Calculated properties

formula & symmetry & method & m*_DOS (electrons) [m0] & CB effective density of states at room temperature [cm^-3] & ΔE to next CB [eV] & m_h [m0] & m*_DOS,h [m0] & N_V (300 K) [cm^-3] \\
\hline
B2TeO6 & P21/c & r²SCAN & 1.6 & 5.1e+19 & 0.00 & 24 & 21 & 2.4e+21 \\